1. YRuO6Cl [P1]: r2SCAN+rVV10 density 3.52 g/cm³, energy above competing phases 66 meV/atom, cohesive energy 4.81 eV/atom
2. Sc4La3BiO12 [P1], +1% biaxial strain in the (001) plane: r2SCAN+D3(BJ)-ATM mean electronic relative permittivity 4.830, long-wavelength refractive index (mean over directions) 2.198
3. monoclinic MnSbSe2I [C2/m]: r2SCAN + spin-orbit coupling magnetic anisotropy constant 0.15 MJ/m³, magnetic anisotropy energy 0.13 meV per magnetic atom
4. monoclinic SrCuVSe3 [P2_1/m]: r2SCAN states at the Fermi level 0.36 per eV per atom
5. TaW3Mo3N7 [Cm], neutral Mo vacancy (site 3 of 3), 42-atom cell: HISS density of states within about 0.4 eV of the Fermi level 0.319 states/eV per atom
6. triclinic vanadium dioxide (VO2) [P-1]: r2SCAN+U mean on site force constant (V) 379 N/m, mean on site force constant (O) 225 N/m
7. monoclinic CsRbNaBP2 [C2/m]: r2SCAN+rVV10 shifted to the HSE06 gap refractive index at long wavelengths 2.19, electronic permittivity 4.79, refractive index at 589 nm 2.44, birefringence at long wavelengths 0.341, birefringence at 589 nm 0.558, onset of direct absorption at 1 per μm 2.73 eV
8. tetragonal MnFeZn [I4mm]: r2SCAN mean Bader basin volume (Mn) 12.8 Å³, mean Bader basin volume (Fe) 13.2 Å³, mean Bader basin volume (Zn) 13.9 Å³
9. orthorhombic YIrSi [Pnma]: r2SCAN vibrational free energy (50 K) 35 meV/atom, vibrational free energy (100 K) 32 meV/atom, vibrational free energy (200 K) 14 meV/atom, vibrational free energy (298 K) -14 meV/atom, vibrational free energy (600 K) -141 meV/atom, vibrational free energy (1000 K) -369 meV/atom
10. orthorhombic La2WO6 [P2_12_12_1]: r2SCAN largest longitudinal e 0.16 C/m², largest longitudinal d 1.9 pC/N, largest shear d 13.8 pC/N, size of hydrostatic d 0.0 pC/N, largest longitudinal g 9.6 mV m/N, largest thickness coupling k2 0.1 %
11. trigonal TiPt3Zn2 [P-3m1]: r2SCAN wavelength (dip in reflectance) 470 nm, reflectance (dip in reflectance) 41 %
12. monoclinic Ta5Ru [C2/m], uniaxial [010] strain of +3%, laterally clamped: PBEsol lowest optical phonon at the zone centre (negative if imaginary) 115.4 cm⁻¹
13. rhombohedral Mg3Si9B36C [R3m]: r2SCAN shear modulus 128 GPa, Young's modulus 306 GPa, Poisson ratio 0.20, density 2.51 g/cm³, hydrostatic bulk modulus 168 GPa, universal anisotropy index 0.27
14. rhombohedral Y2MnSnO6 [R3]: HSE06 sizes of the largest moments within atomic spheres (Mn) 4.20 μB
15. HfSiO4 [I41/amd], Ta on Si's site: DD-RSH-CAM transition level above valence band (+1/0) 6.12 eV, transition level below conduction band (+1/0) 2.80 eV, transition level above valence band (-2/-3) 7.85 eV, transition level below conduction band (-2/-3) 1.06 eV
16. rhombohedral Mg4PtAg2 [R-3m]: r2SCAN elastic constant (C11) 114 GPa, elastic constant (C12) 54.0 GPa, elastic constant (C13) 42.1 GPa, elastic constant (C33) 107 GPa, elastic constant (C44) 32.2 GPa, elastic constant (C14) -3.1 GPa